DFT results

With DFT-PBEsol, we obtain for lithium thioindate (Cmmm, no. 65) a magnetic moment of 0.00 μB per formula unit.
Calculations on Ni₄Mo₄O₁₇(O₂) (P1, no. 1) with r²SCAN+U yield a magnetic moment of 0.00 μB per formula unit.
With r²SCAN+rVV10, we obtain for Al₂SbP (I4̄2d, no. 122) a magnetic moment of 0.00 μB per formula unit.
Calculations on ScMoF₆ (Fm3̄m, no. 225) with r²SCAN+U yield a magnetic moment of 0.00 μB per formula unit.
Calculations on Si(SO₄)₂ (C2/c, no. 15) with r²SCAN+rVV10 yield a magnetic moment of 0.00 μB per formula unit.
With DFT-HSE06, we obtain for TlSbF₄ (P2₁/m, no. 11) a magnetic moment of 0.00 μB per formula unit.
Calculations on UAg2Tl2Se4 (C2/m) with BEEF-vdW (remark: other calculations of this phase find no net moment) yield a magnetic moment of 2.00 μB per formula unit.
With DFT-PBEsol, we obtain for FePtPdNi (R3m, no. 160) (remark: another spin order may be lower) a magnetic moment of 4.10 μB per formula unit.
Calculations on MoGeSi (I4mm) with DFT-r2SCAN yield a magnetic moment of 0.00 μB per formula unit.
Calculations on C₁₄H₂₆NiO₆ (P1̄, no. 2) with DFT-HSE06 yield a magnetic moment of 2.00 μB per formula unit.
With DFT-PBE, we obtain for ScRuAl₂O₆ (R3, no. 146) (remark: another spin order may be lower) a magnetic moment of 1.0 μB per formula unit.
With r²SCAN+rVV10, we obtain for CsGeF₃ (R3m, no. 160) a magnetic moment of 0.00 μB per formula unit.
Calculations on MnNiPt₆ (I4/mmm, no. 139) with v2-sregTM (remark: another spin order may be lower) yield a magnetic moment of 5.81 μB per formula unit.
With DFT-r2SCAN, we obtain for Sn₂Cl₃F₅ (C2/c, no. 15) a magnetic moment of 0.00 μB per formula unit.
Calculations on LiCl·H₂O (P2/c, no. 13) with DFT-r2SCAN yield a magnetic moment of 0.00 μB per formula unit.
With DFT-r2SCAN, we obtain for Cu₃FeS₄ (I4̄2m, no. 121) a magnetic moment of 3.03 μB per formula unit.